Computed values

[r²SCAN] Ti2InC MAX phase: unit cell volume (8 atoms) = 120.1 Å³
[r²SCAN] tetragonal Ag-Cu compound Ag9Cu (P4/m, No. 83): cell volume V (10 atoms) = 167.6 Å³
[r²SCAN] monoclinic potassium yttrium scandium oxide (K2YScO4) (C2/m, No. 12): volume of the unit cell (Z = 2) = 237.4 Å³, volume per atom = 14.84 Å³
[r2SCAN+rVV10] monoclinic Cd2Ge2BiAs3 (C2, No. 5): cell volume (16 atoms) = 431.5 Å³